Pd3Te2 (space group Cmcm, No. 63)
functional: r2SCAN meta-GGA
CIE 1976 lightness: 80
a* value: 2
color parameter b*: 14
metric chroma C*_ab: 14

mazorite (Ba3P2O8)
functional: DFT (PBEsol)
lowest zone-center optical phonon frequency (negative if imaginary): 59.57 cm⁻¹
lattice thermal conductivity (κ_xx + κ_yy + κ_zz)/3 at 300 K: 1.621 W/mK
lattice thermal conductivity perpendicular to the c axis at 300 K: 1.465 W/mK
c-axis component of the lattice thermal conductivity tensor at 300 K: 1.933 W/mK
average lattice thermal conductivity of the isotopically pure crystal at 300 K: 1.625 W/mK

K2YNpS4 (space group P2/m, No. 10)
functional: r2SCAN+rVV10
saturation magnetization: 0.22 T

GaAl4N2P3 (space group I-4m2, No. 119)
functional: DFT (PBEsol)
elastic stiffness coefficient c44: 76.34 GPa
Poisson's ratio (Voigt–Reuss–Hill average): 0.281
empirical Vickers hardness estimate: 8.854 GPa
longitudinal sound speed in the polycrystalline material: 7.804 km/s
isotropic aggregate V_S: 4.307 km/s
Debye temperature (elastic): 570.8 K

AgBi2CuO2Se2 (space group P-4m2, No. 115)
functional: r2SCAN meta-GGA
remark: has imaginary modes; without LO-TO splitting
highest Γ-point phonon frequency: 412 cm⁻¹

Ce2Cu2O2TeSe (space group P4mm, No. 99)
functional: r2SCAN meta-GGA
conduction-band effective mass: 1.20 m_e

Mn4N3 (space group I4/mmm, No. 139)
functional: SevenNet-l3i5 (machine-learned potential)
modulus of rigidity (Hill average): 53.20 GPa
Hill-averaged Young's modulus: 142.2 GPa
elastic stiffness coefficient c11: 273.6 GPa
elastic stiffness coefficient c12: 91.57 GPa
elastic stiffness coefficient c13: 100.7 GPa
elastic stiffness coefficient c33: 187.6 GPa

Pd3Al2 (space group I4/mmm, No. 139)
functional: r2SCAN meta-GGA
calculated energy band gap: 0.00 eV

LaCo2AsN (space group Cmcm, No. 63)
functional: r2SCAN meta-GGA
principal EFG component V_zz at the N site: 1.36 ×10²¹ V/m²
asymmetry parameter of the electric field gradient at N: 0.25
absolute value of the nuclear quadrupole coupling constant of nitrogen: 0.674 MHz
highest nuclear quadrupole resonance frequency of nitrogen: 0.547 MHz

tetragonal SnP
functional: r2SCAN meta-GGA
ρ_a(300 K): 6.1 μΩ·cm
c-axis resistivity at 300 K: 49 μΩ·cm

K2PbTeO6 (space group R3, No. 146)
functional: r2SCAN meta-GGA
hull distance: 0.0 meV per atom
cohesive energy per atom: 3.80 eV/atom
calculated density: 5.21 g/cc
formation energy with SOC: -1.381 eV/atom

RuPtCoNi5 (space group P4/mmm, No. 123)
functional: DFT-LDA
density of electronic states g(E) within roughly 0.2 eV on either side of the Fermi level: 1.652 states/eV per atom
spin polarization around the Fermi energy: -12.99 %
maximum local spin moment: 1.616 μ_B

Be2SSe (space group I-42d, No. 122), -2% (100) biaxial strain
functional: DD-RSH-CAM
calculated energy band gap: 3.89 eV

Li2ThGeSe3S (space group Pm, No. 6)
functional: HSE06 hybrid DFT
volume: 22.9 Å^3/atom

HfZr3Zn4 (space group P4/mmm, No. 123)
functional: r2SCAN meta-GGA
free-carrier plasma frequency: 1.90 eV
√⟨v_F²⟩: 3.91 ×10⁵ m/s
ρ·λ: 55.7 ×10⁻¹⁶ Ω m²
lowest Drude plasma frequency: 1.71 eV
ω_p,max: 1.99 eV
ρ_0λ along the best axis: 52.2 ×10⁻¹⁶ Ω m²

K2CoPt2S4 (space group C2/m, No. 12)
functional: HSE06 hybrid DFT
calculated smallest direct band-gap energy E_g,dir: 2.13 eV
calculated band gap with SOC: 1.90 eV